Calculations on Sc₃Hf₄N₈ [C2/m, no. 12] with r²SCAN yield a Drude plasma frequency of 3.84 eV, an RMS Fermi velocity of 7.88 ×10⁵ m/s, a ρ·λ of 26.6 ×10⁻¹⁶ Ω m², an ωp,min of 3.53 eV, a highest plasma frequency ωp in any direction of 4.13 eV and a product of resistivity and electron mean free path along the most favourable axis of 23.4 ×10⁻¹⁶ Ω m².
Calculations on Mg₂Zr₇ [P3̄1m, no. 162] with r²SCAN yield a Drude plasma frequency of 2.39 eV, an RMS Fermi velocity of 2.47 ×10⁵ m/s, a ρ·λ of 23.4 ×10⁻¹⁶ Ω m², an ωp,min of 1.73 eV, a highest plasma frequency ωp in any direction of 2.66 eV and a product of resistivity and electron mean free path along the most favourable axis of 19.6 ×10⁻¹⁶ Ω m².
Calculations on Ca2Ni3PdAs4 [P-4m2] with r²SCAN yield a Drude plasma frequency of 3.82 eV, an RMS Fermi velocity of 4.28 ×10⁵ m/s, a ρ·λ of 16.1 ×10⁻¹⁶ Ω m², an ωp,min of 3.33 eV, a highest plasma frequency ωp in any direction of 4.04 eV and a product of resistivity and electron mean free path along the most favourable axis of 14.5 ×10⁻¹⁶ Ω m².
Calculations on Li2YMnSe4 [P2/m] with r²SCAN yield a Drude plasma frequency of 1.84 eV, an RMS Fermi velocity of 3.52 ×10⁵ m/s, a ρ·λ of 53.7 ×10⁻¹⁶ Ω m², an ωp,min of 1.50 eV, a highest plasma frequency ωp in any direction of 2.05 eV and a product of resistivity and electron mean free path along the most favourable axis of 42.2 ×10⁻¹⁶ Ω m².
With r²SCAN, we obtain for Sm₃Ru₂Ge₄ [C2/m, no. 12] a Drude plasma frequency of 2.70 eV, an RMS Fermi velocity of 3.71 ×10⁵ m/s, a ρ·λ of 26.4 ×10⁻¹⁶ Ω m², an ωp,min of 1.88 eV, a highest plasma frequency ωp in any direction of 3.09 eV and a product of resistivity and electron mean free path along the most favourable axis of 20.8 ×10⁻¹⁶ Ω m².
With r²SCAN, we obtain for Sc₁₂ZnIn₃ [P4/mmm, no. 123] a Drude plasma frequency of 2.29 eV, an RMS Fermi velocity of 2.52 ×10⁵ m/s, a ρ·λ of 26.4 ×10⁻¹⁶ Ω m², an ωp,min of 2.07 eV, a highest plasma frequency ωp in any direction of 2.39 eV and a product of resistivity and electron mean free path along the most favourable axis of 23.9 ×10⁻¹⁶ Ω m².
Calculations on MnCo5 [Cmmm] with r²SCAN yield a Drude plasma frequency of 6.21 eV, an RMS Fermi velocity of 4.66 ×10⁵ m/s, a ρ·λ of 7.77 ×10⁻¹⁶ Ω m², an ωp,min of 5.86 eV, a highest plasma frequency ωp in any direction of 6.52 eV and a product of resistivity and electron mean free path along the most favourable axis of 6.74 ×10⁻¹⁶ Ω m².
With r²SCAN, we obtain for Zr3PtC [Imma] a Drude plasma frequency of 2.61 eV, an RMS Fermi velocity of 3.61 ×10⁵ m/s, a ρ·λ of 28.4 ×10⁻¹⁶ Ω m², an ωp,min of 2.42 eV, a highest plasma frequency ωp in any direction of 2.90 eV and a product of resistivity and electron mean free path along the most favourable axis of 22.9 ×10⁻¹⁶ Ω m².
Calculations on ZnNb₆S₈ [P3̄, no. 147] with r²SCAN yield a Drude plasma frequency of 2.46 eV, an RMS Fermi velocity of 3.55 ×10⁵ m/s, a ρ·λ of 30.8 ×10⁻¹⁶ Ω m², an ωp,min of 1.44 eV, a highest plasma frequency ωp in any direction of 3.75 eV and a product of resistivity and electron mean free path along the most favourable axis of 13.6 ×10⁻¹⁶ Ω m².
Calculations on MgTi2Ir3 [P4/mmm] with r²SCAN yield a Drude plasma frequency of 4.70 eV, an RMS Fermi velocity of 4.85 ×10⁵ m/s, a ρ·λ of 12.3 ×10⁻¹⁶ Ω m², an ωp,min of 3.57 eV, a highest plasma frequency ωp in any direction of 6.38 eV and a product of resistivity and electron mean free path along the most favourable axis of 6.45 ×10⁻¹⁶ Ω m².
Calculations on YZrNbN₃ [P2₁/m, no. 11] with r²SCAN yield a Drude plasma frequency of 2.51 eV, an RMS Fermi velocity of 3.21 ×10⁵ m/s, a ρ·λ of 26.0 ×10⁻¹⁶ Ω m², an ωp,min of 1.70 eV, a highest plasma frequency ωp in any direction of 3.16 eV and a product of resistivity and electron mean free path along the most favourable axis of 16.4 ×10⁻¹⁶ Ω m².
With r²SCAN, we obtain for MnRh₄AuGa₂ [P4/mmm, no. 123] a Drude plasma frequency of 4.25 eV, an RMS Fermi velocity of 4.11 ×10⁵ m/s, a ρ·λ of 13.7 ×10⁻¹⁶ Ω m², an ωp,min of 3.79 eV, a highest plasma frequency ωp in any direction of 4.46 eV and a product of resistivity and electron mean free path along the most favourable axis of 12.1 ×10⁻¹⁶ Ω m².
With r²SCAN, we obtain for Ti₅Rh₆Cu [Immm, no. 71] a Drude plasma frequency of 3.36 eV, an RMS Fermi velocity of 2.94 ×10⁵ m/s, a ρ·λ of 13.8 ×10⁻¹⁶ Ω m², an ωp,min of 1.99 eV, a highest plasma frequency ωp in any direction of 5.05 eV and a product of resistivity and electron mean free path along the most favourable axis of 6.27 ×10⁻¹⁶ Ω m².
Calculations on Mn₂NbAl [P4/mmm, no. 123] with r²SCAN yield a Drude plasma frequency of 4.24 eV, an RMS Fermi velocity of 4.33 ×10⁵ m/s, a ρ·λ of 12.8 ×10⁻¹⁶ Ω m², an ωp,min of 3.77 eV, a highest plasma frequency ωp in any direction of 5.04 eV and a product of resistivity and electron mean free path along the most favourable axis of 9.58 ×10⁻¹⁶ Ω m².
With r²SCAN, we obtain for Nb₂VSi₂ [P4/mbm, no. 127] a Drude plasma frequency of 2.83 eV, an RMS Fermi velocity of 3.42 ×10⁵ m/s, a ρ·λ of 22.4 ×10⁻¹⁶ Ω m², an ωp,min of 2.76 eV, a highest plasma frequency ωp in any direction of 2.96 eV and a product of resistivity and electron mean free path along the most favourable axis of 21.1 ×10⁻¹⁶ Ω m².
With r²SCAN, we obtain for HfAuZn₃ [Pnma, no. 62] a Drude plasma frequency of 3.51 eV, an RMS Fermi velocity of 4.65 ×10⁵ m/s, a ρ·λ of 20.1 ×10⁻¹⁶ Ω m², an ωp,min of 2.73 eV, a highest plasma frequency ωp in any direction of 4.48 eV and a product of resistivity and electron mean free path along the most favourable axis of 14.1 ×10⁻¹⁶ Ω m².